{"formula": "orthorhombic CuMnSeI", "sg": "I2₁2₁2₁", "xc": "hybrid DFT (HSE06)", "unit cell volume [Å³]": 437.9, "number of atoms in the cell": 16}
{"formula": "orthorhombic ScAlSn", "sg": "Cmcm", "xc": "DFT (r2SCAN)", "unit cell volume (12 atoms) [Å³]": 254.2, "volume per atom [Å³]": 21.18}
{"formula": "tetragonal LiTiPtGa", "sg": "P4/nmm", "xc": "PET-OMAD-S (machine-learned potential)", "unit cell volume (8 atoms) [Å³]": 117.7}
{"formula": "rhombohedral ScHfN", "sg": "R3m", "xc": "DFT (r2SCAN)", "unit cell volume (hexagonal axes) [Å³]": 411.5, "number of formula units Z": 9, "volume per atom [Å³]": 15.24}
{"formula": "tetragonal Ba₅AuZn₄", "sg": "P4/mmm", "xc": "PET-MAD-S 1.6 (machine-learned potential)", "unit cell volume [Å³]": 331.6, "number of atoms in the cell": 10}
{"formula": "cubic argon", "sg": "Pm-3n", "xc": "r2SCAN+D3(BJ)-ATM+SOC", "unit cell volume (8 atoms) [Å³]": 318.8}
{"formula": "tetragonal Al₃N₂As", "sg": "I-4m2", "xc": "PET-MAD-S 1.6 (machine-learned potential)", "unit cell volume (12 atoms) [Å³]": 164.5}
{"formula": "monoclinic Ba₄AuIn", "sg": "C2/c", "xc": "DFT (r2SCAN)", "unit cell volume (Z = 4) [Å³]": 1092}
{"formula": "Na2LaAtO6", "sg": "R-3", "xc": "DFT (r2SCAN)", "unit cell volume (hexagonal axes, 30 atoms) [Å³]": 441.3}
{"formula": "TiNi3Au2", "sg": "Cmmm", "xc": "PET-OMat-S (machine-learned potential)", "unit cell volume (12 atoms) [Å³]": 164.9}
{"formula": "rhombohedral ScIn₃O₆", "sg": "R-3", "xc": "DFT (r2SCAN)", "unit cell volume (hexagonal axes) [Å³]": 748.8, "number of formula units Z": 6}
{"formula": "monoclinic Mo(NH₃)₄O(OH)·2H₂O", "sg": "Cm", "xc": "r2SCAN+rVV10", "unit cell volume (52 atoms) [Å³]": 410.8}